- Sn7Ge3PbSi (space group P3m1, No. 156), at 1.5 GPa: DFT-PBEsol frequency of the lowest Γ-point optical mode (negative values denote imaginary frequencies) 22.87 1/cm
- Ca5Au2Sn (space group I4/mcm, No. 140): DFT-r2SCAN nearest-neighbour spacing d(Au–Au) 2.80 Å, nearest-neighbour bond length d(Ca–Au) 3.07 Å, nearest-neighbour bond length d(Ca–Sn) 3.36 Å
- K3Na2AuP2 (space group P63/mmc, No. 194): r2SCAN+rVV10 magnetization M 0.00 μB per atom
- Gd2Cu(SO4)2(TeO3)2 (space group P-1): DFT-r2SCAN pressure coefficient of the band gap dE_g/dP 35.6 meV/GPa, calculated derivative of the band gap with respect to ln V -1.95 eV, calculated direct-gap volume deformation potential aV -2.02 eV, volume dependence of the magnetic moment, ∂ln m/∂ln V 0.00, bulk modulus (K) 54.9 GPa
- CaAgAs (space group P-62m, No. 189): DFT-HSE06 calculated E_gap 0.00 eV
- ScAlN2 (space group Pmmm, No. 47): PET-OMAD-S (machine-learned potential) (remark: without LO-TO splitting) highest-frequency Γ mode without LO–TO splitting 742 1/cm
- K deposited on InAlAs2(110): r2SCAN with HSE06 band edges (remark: this method failed a lab check: a barrier's change between two contacts on one III–V crystal; this method failed a lab check: a barrier's change between two nitrides or other such compounds on Si or Ge) electron Schottky barrier 0.242 eV, hole Schottky barrier 1.12 eV
- RbK2IrO2 (space group Pnnm): DFT-HSE06 calculated E_gap 2.75 eV
- Sb2Se3(100) grown on BP(110): r2SCAN+rVV10 W_sep 0.56 J/m^2, shortest interfacial contact distance 2.06 Å, interface dipole Δ -0.44 eV
- FeCoGa4 (space group I4/mmm, No. 139): DFT-r2SCAN mean formation energy of a set of vacancies 1.33 eV
- SrSnSiO5 (space group C2/c, No. 15), T = 600 K: DFT-r2SCAN cutoff frequency for 50% of the phonon heat transport in 100 nm grains 107 1/cm, cutoff frequency for 90% of the phonon heat transport in 100 nm grains 453 1/cm
- Ba2GeO4 (space group Pnma, No. 62): DFT-r2SCAN conduction-band effective mass 0.55 m_0
- β-BaP2O6: DFT-r2SCAN stiffness coefficient c44 15.4 GPa, stiffness coefficient c55 29.8 GPa, stiffness coefficient c66 26.7 GPa
- AuInO2 (space group R-3m, No. 166), T = 300 K: DFT-r2SCAN 50% thermal conductivity accumulation frequency 70 1/cm, 90% thermal conductivity accumulation frequency 161 1/cm
- P21/m ZrS3(001) on F-43m YNiSb(110): r2SCAN+rVV10 W_sep 1.28 J/m^2, shortest interfacial contact distance 2.23 Å, interface dipole Δ 1.34 eV
- Ra(OH)2·H2O (space group Pmc21, No. 26): r2SCAN+rVV10 occupation n_2p per O atom 5.2, occupied O 2p band centre relative to the VBM -2.38 eV, occupation n_1s per H atom 0.3, occupied H 1s band centre relative to the VBM -5.78 eV